Computed values

Calculations on PbSiCSn (P3m1) with DFT (PBEsol) yield a lowest optical phonon at the zone centre (negative if imaginary) of 24.00 cm⁻¹.

With DFT (r2SCAN), we obtain for BiGaO3 (R3c) a vibrational free energy (50 K) of 57 meV/atom, a vibrational free energy (100 K) of 54 meV/atom, a vibrational free energy (200 K) of 42 meV/atom, a vibrational free energy (298 K) of 22 meV/atom, a vibrational free energy (600 K) of -77 meV/atom and a vibrational free energy (1000 K) of -265 meV/atom.

Calculations on BaSn2F6 (C2/c) with r²SCAN + SOC yield a valence spin splitting of 0.00 meV, a valence spin splitting coefficient α of 0.00 eV Å, a conduction spin splitting of 0.00 meV and a conduction spin splitting coefficient α of 0.00 eV Å.

With r²SCAN+rVV10 shifted to the HSE06 gap, we obtain for YSeBr (Pmmn) an onset of direct absorption at 1 per μm of 3.80 eV, a calculated onset above band gap of 0.57 eV, an onset of direct absorption at 10 per μm of 3.91 eV, a direct absorption at 589 nm of 0.00 per μm and an efficiency of an ideal solar cell 0.5 μm thick by direct absorption of 0.4 %.

Calculations on SrPd2As2 (I4/mmm) with DFT (r2SCAN) yield a reflectance (450 nm) of 46 %, a reflectance (550 nm) of 44 %, a reflectance (633 nm) of 51 % and a reflectance (650 nm) of 49 %.

With r²SCAN + SOC, we obtain for LiScP2S6 (P-31c) a r2SCAN gap with the coupling of 2.35 eV.

Calculations on amorphous Hf70Zr19Nb11 oxide with r²SCAN+rVV10 (remark: a learned potential made the glass; this method failed its lab check; its conductivities tend to be low) yield a Allen-Feldman thermal conductivity (100 K) of 0.427 W/(m K), a Allen-Feldman thermal conductivity (150 K) of 0.598 W/(m K), a Allen-Feldman thermal conductivity (200 K) of 0.728 W/(m K), a Allen-Feldman thermal conductivity (250 K) of 0.824 W/(m K), a Allen-Feldman thermal conductivity (400 K) of 0.978 W/(m K) and a Allen-Feldman thermal conductivity (500 K) of 1.03 W/(m K).

Calculations on Mg2Pd5Au (Pbam) with DFT (r2SCAN) yield a permittivity at 633 nm (ε1) of -4.2 and a permittivity at 633 nm (ε2) of 18.

With TPSS, we obtain for LaAgOS (Cmme) (remark: doubtful: it includes the strain energy of another functional's geometry) an energy of formation of -2.02 eV per atom.

With DFT (r2SCAN), we obtain for SrCa2FeH8 (P-3m1) an electron density of states mass of 2.9 m_e, an effective density of conduction states at 300 K of 1.2e+20 per cm³, a distance to the next conduction band of 0.53 eV, a hole mass of 22 m_e, a hole density of states mass of 39 m_e and an effective density of valence states at 300 K of 6.1e+21 per cm³.

With r²SCAN + SOC, we obtain for Ba3SrBi2O9 (P-3m1) a valence spin splitting of 0.00 meV, a valence spin splitting coefficient α of 0.00 eV Å, a conduction spin splitting of 0.00 meV and a conduction spin splitting coefficient α of 0.00 eV Å.

With DFT (r2SCAN), we obtain for Ti4AlC2Bi (P-6m2) a reflectance (450 nm) of 42 %, a reflectance (550 nm) of 49 %, a reflectance (633 nm) of 53 % and a reflectance (650 nm) of 53 %.

Calculations on Zr2Co3Zn (R-3m) with DFT (r2SCAN) yield a plasma frequency of 3.47 eV, a rms Fermi velocity of 2.59 ×10⁵ m/s, a resistivity times mean free path of 12.1 ×10⁻¹⁶ Ω m², a lowest plasma frequency of 3.38 eV, a highest plasma frequency of 3.65 eV and a resistivity times mean free path along best axis of 11.1 ×10⁻¹⁶ Ω m².

Calculations on Cd13In2Se16 (I-42m) with r²SCAN+rVV10 yield a shear modulus of 14 GPa and a Young's modulus of 38 GPa.

With DFT (r2SCAN), we obtain for BaSrMgZnSi2 (Pmm2) (1/1 superlattice) a mean distance from Zn to its 4 nearest neighbours of 2.722 Å.

With r²SCAN with HSE06 band edges, we obtain for a substitutional Cr impurity at the Sc site (Cr_{Sc}) in ScGeSbO6 (P42nm) (growth conditions giving the lowest defect formation energy) (remark: further charges may be stable; Its formation energy is below zero at every Fermi level, so either the crystal takes up this defect in bulk, or a competing phase that would limit it isn't listed) a formation energy with Fermi level at valence band top (charge +3) of -1.71 eV, a formation energy with Fermi level at valence band top (charge +2) of -2.16 eV, a formation energy with Fermi level at valence band top (charge +1) of -1.66 eV and a formation energy with Fermi level at valence band top (charge 0) of -0.31 eV.

With r²SCAN + SOC, we obtain for Mg10TiSnO8(BO3)4 (C2/m) a valence spin splitting of 0.00 meV, a valence spin splitting coefficient α of 0.00 eV Å, a conduction spin splitting of 0.00 meV and a conduction spin splitting coefficient α of 0.00 eV Å.

Calculations on RuGe2 (C2/m) with DFT (r2SCAN) yield a mean Bader basin volume (Ru) of 17.6 Å³ and a mean Bader basin volume (Ge) of 15.3 Å³.

With hybrid DFT (HSE06), we obtain for NiSbO(PO4)2 (Pnma) a sizes of the largest moments within atomic spheres (Ni) of 0.97 μB.

Calculations on Mg2FeTaO6 (R3) with r²SCAN+U shifted to the HSE06 gap yield a refractive index at long wavelengths of 2.03, an electronic permittivity of 4.10, a refractive index at 589 nm of 2.08, a birefringence at long wavelengths of 0.049, a birefringence at 589 nm of 0.054 and a Abbe number of 25.

With PET-OMAD-S+D3(BJ) (machine-learned potential), we obtain for a nanosheet of BiAs3S6 (P21/m) (2 layers thick) a cleavage energy of 0.92 J/m².

With r²SCAN+rVV10, we obtain for PtAsS4 (C2/m) (remark: without LO-TO splitting) a top optical phonon of 352 cm⁻¹.

With DFT (r2SCAN), we obtain for Sc8CuC4 (I4/m) a bulk modulus of 90 GPa.

With DFT (r2SCAN), we obtain for Sr3Cu2Al9 (Immm) a volume of 20.8 Å³ per atom.

With r²SCAN+U, we obtain for CoAlW2O8 (P-1) a mean electron mass of 11.00 electron masses.

With r²SCAN+rVV10, we obtain for C12H6Li2O4 (P21/c) an elastic constant (C44) of 18.2 GPa, an elastic constant (C55) of 15.5 GPa, an elastic constant (C66) of 23.5 GPa, an elastic constant (C15) of -37.0 GPa, an elastic constant (C25) of -5.3 GPa and an elastic constant (C35) of -8.7 GPa.

Calculations on CuNb3O8 (P21/c) with DFT (r2SCAN) yield a highest phonon frequency of 853 cm-1, a mean phonon frequency of 353 cm-1, a Debye temperature of the mean phonon frequency of 677 K, a widest phonon gap of 28 cm-1, a zero point energy of 65.6 meV/atom and an isochoric specific heat at 298 K of 0.490 J/(g K).

Calculations on LaIr5Si2 (Immm) with DFT (r2SCAN) yield a density of 14.75 g/cm³, an energy above competing phases of 50 meV/atom and a states at Fermi level of 0.66 per eV per atom.

Calculations on the (10-11) surface of BaSrSeS (R3m) (ending in half a plane of Se over Sr, from the bulk band edges) with hybrid DFT (HSE06) yield a surface ionization energy of 5.87 eV.

Calculations on BaBiO2I (I4mm) with DFT (r2SCAN) yield a lowest optical phonon at the zone centre (negative if imaginary) of 52.70 cm⁻¹, a mean electronic relative permittivity of 5.096, a long-wavelength refractive index (mean over directions) of 2.257 and a birefringence (extraordinary less ordinary index) of -0.235.

Calculations on amorphous Si0.21Se0.21S0.58 with r²SCAN+rVV10 (remark: a learned potential made the glass) yield a density of 2.38 g/cm³.

With DFT (r2SCAN), we obtain for La2PdCu3Al4 (P-4m2) a nearest neighbours (Cu–Al) of 2.50 Å, a nearest neighbours (Pd–Al) of 2.50 Å and a nearest neighbours (La–Cu) of 3.28 Å.